First-principles data

## Ti3TaNi2 in P4/mmm
r2SCAN meta-GGA results
mean Bader effective charge QB of Ti: 1.20 e
mean Bader effective charge QB of Ta: -0.91 e
mean Bader effective charge QB of Ni: -1.34 e

## RhBaBN in P4/nmm
r2SCAN meta-GGA results
mean Bader effective charge QB of Ba: 1.40 e
mean Bader effective charge QB of Rh: -0.34 e
mean Bader effective charge QB of B: 0.94 e
mean Bader effective charge QB of N: -2.01 e